Computed values

Task: estimate the r2SCAN meta-GGA result for the NNb<sub>3</sub> (210) surface [Pnma].
Answer: surface energy 2.4 J/m2

Q: What does B3PW91 give for a neutral tellurium vacancy (site 1 of 3) in MgSn<sub>4</sub>Te<sub>5</sub> [C2/m] (cell size N<sub>atoms</sub> = 30) (remark: doubtful)?
A: The theoretical widest gap near the Fermi level is 0.707 eV and the theoretical gap between filled and empty levels is 0.707 eV.

Task: estimate the r2SCAN+rVV10 result for Ba<sub>4</sub>InP<sub>4</sub> [P4<sub>2</sub>/nmc].
Answer: interband ε2 (0.5 eV) 11, interband ε2 (0.75 eV) 4.4, interband ε2 (1 eV) 1.9, interband ε2 (1.25 eV) 1.6, interband ε2 (1.5 eV) 1.5 and interband ε2 (2 eV) 3.2

Task: estimate the r2SCAN meta-GGA result for FeMnTiV [F-43m].
Answer: unscreened plasma energy of free electrons 5.24 eV, lowest plasmon 15.60 eV, sunlight absorbed by an opaque piece 41 %, daylight through a 10 nm film 25 % and mean interband ε2 from 800 to 2500 nm 35

Task: estimate the r2SCAN+U result for Cl<sub>5</sub>PuTl [C2/c].
Answer: energy above hull 54 meV/atom and density 4.38 g/cm³

Q: What does MACE-MPA-0 (machine-learned potential) give for Ba2Sb2O7 [Imma]?
A: The lowest optical phonon at the zone centre (negative if imaginary) is 37.10 cm⁻¹.

Task: estimate the r2SCAN meta-GGA result for cotunnite-type thorium disulfide (absolute temperature 300 K).
Answer: frequency below which heat is carried in 100 nm grains (50%) 56 cm-1 and frequency below which heat is carried in 100 nm grains (90%) 211 cm-1

Task: estimate the Boltzmann transport in two models of scattering (r2SCAN's bands fitted to HSE06's, with spin-orbit coupling) result for Hf<sub>3</sub>S<sub>4</sub> [Pnnm].
Answer: two-signed Seebeck coefficient at 300 K 2 μV/K

Q: What does HSE06 hybrid DFT give for Mg<sub>2</sub>N<sub>3</sub>Sb [P4<sub>2</sub>/mnm]?
A: The theoretical least direct gap is 2.79 eV, the density is 4.20 g/cm³ and the energy above competing phases is 82 meV/atom.

Task: estimate the r2SCAN meta-GGA result for pašavaite (Pb<sub>2</sub>Pd<sub>3</sub>Te<sub>2</sub>).
Answer: plasma frequency 3.07 eV, rms Fermi velocity 6.23 ×10⁵ m/s, resistivity times mean free path 34.4 ×10⁻¹⁶ Ω m², lowest plasma frequency 2.57 eV, highest plasma frequency 3.37 eV and resistivity times mean free path along best axis 28.4 ×10⁻¹⁶ Ω m²

Q: What does r2SCAN meta-GGA give for CaInSrZn [F-43m]?
A: The absorption of a small sphere in water (400 to 700 nm) is 26 μm²/μm³ and the absorption of a small sphere in water (700 to 1350 nm) is 8.0 μm²/μm³.

Q: What does r2SCAN+rVV10 give for C<sub>12</sub>H<sub>19</sub>BiN<sub>2</sub>O<sub>4</sub>S [Pc]?
A: The bulk modulus is 9 GPa.